Crystal, Space group, Functional, Remark, Result
VPtAl, F-43m, r2SCAN+rVV10, -, volume of the unit cell (12 atoms) 199.1 Å³
AgFeTiO4, Imma, PBE+U, -, volume of the unit cell 343.0 Å³; number of formula units Z 4
RbNbF3, Pm-3m, r2SCAN+D3(BJ), "doubtful: the cells may be in different spin or electronic states, so their differences needn't come from the stated change", volume of the unit cell 79.77 Å³; number of formula units Z 1
L10 PdCd, -, DFT-HSE06, -, volume of the unit cell (2 atoms) 34.19 Å³
NaInP2O7, P2_1/c, DFT-r2SCAN, -, volume of the unit cell (Z = 4) 559.7 Å³
rock-salt SnS, -, revTPSS, -, volume of the unit cell 194.2 Å³; number of formula units Z 4; volume per atom 24.28 Å³
FeAl2Cd4, C2/m, DFT-r2SCAN, -, volume of the unit cell (Z = 4) 527.0 Å³
Y2Pt3PdZn2, P3m1, DFT-r2SCAN, -, volume of the unit cell (8 atoms) 148.3 Å³
CaNi5As3, Cmcm, DFT-r2SCAN, -, volume of the unit cell 521.6 Å³; number of formula units Z 4
SrCa2LaTe4, P2/m, r2SCAN+rVV10, -, volume of the unit cell 267.1 Å³; number of formula units Z 1; volume per atom 33.39 Å³
InAl2P2As, P3m1, PET-MAD-S 1.6 (machine-learned potential), -, volume of the unit cell (6 atoms) 137.9 Å³
CrMoF6, R-3, r2SCAN+U, -, volume of the unit cell (hexagonal axes) 308.6 Å³; number of formula units Z 3; volume per atom 12.86 Å³
NpCm2Si2, P4/mbm, DFT-r2SCAN, -, volume of the unit cell (10 atoms) 243.5 Å³; volume per atom 24.35 Å³
Cu6InSn, Fm-3m, DFT-r2SCAN, -, volume of the unit cell (32 atoms) 444.4 Å³
ZrNi5Al4, P4/mmm, DFT-PBEsol, -, volume of the unit cell (10 atoms) 124.9 Å³; volume per atom 12.49 Å³
Li2CaThTe4, P2/m, DFT-HSE06, -, volume of the unit cell 240.5 Å³; number of formula units Z 1
WV4Al, F-43m, DFT-PBEsol, -, volume of the unit cell 329.2 Å³; number of formula units Z 4
AlP, P63/mmc, r2SCAN+rVV10, -, volume of the unit cell 102.9 Å³; number of formula units Z 2
Rb2NbCl3F, Immm, DFT-PBEsol, doubtful: two programs disagree under PBEsol, volume of the unit cell (Z = 2) 342.9 Å³
In4Al2S9, P2_1, r2SCAN+rVV10, -, volume of the unit cell 683.4 Å³; number of atoms in the cell 30
h-ScN, P6_3/mmc, SCAN, -, volume of the unit cell (Z = 2) 53.76 Å³; volume per atom 13.44 Å³
4H-Ge, P6_3/mmc, Tersoff (force field), -, volume of the unit cell (8 atoms) 181.0 Å³; volume per atom 22.63 Å³
LiTiPtGa, P4_2/mmc, PET-OMAD-S (machine-learned potential), -, volume of the unit cell 113.6 Å³; number of atoms in the cell 8
magnesite (MgCO3), -, DFT-r2SCAN, -, volume of the unit cell (hexagonal axes) 278.4 Å³; number of formula units Z 6